First-principles data

| compound | symmetry | functional | result |
|---|---|---|---|
| NbSe$_2$Cl$_2$ | No. 2 | HSE06 + spin-orbit coupling | undoped thermopower S at 900 K with relaxation time inversely proportional to the DOS -314 μV K⁻¹ |
| Sc$_4$Ag$_3$Au$_2$ | No. 164 | DFT (r2SCAN) | L* 73; CIELAB a* 11; CIELAB b* 8; chroma in the CIE L*a*b* colour space 13 |